r2SCAN run on FeIn2BiO6 (R3) (remark: not the ground state) finished: magnetic moment per formula unit = 5.0 μB
r2SCAN+rVV10 run on RuSF2 (Pc) (remark: the magnetic order is undecided) finished: total spin moment = 0.50 μB/formula unit
r2SCANh run on HfLuSbO6 (P2/c) finished: magnetic moment = 0.00 μB per formula unit
r2SCAN+rVV10 run on AuSrNa3 (Cmcm) finished: net magnetic moment = 0.00 μB/formula unit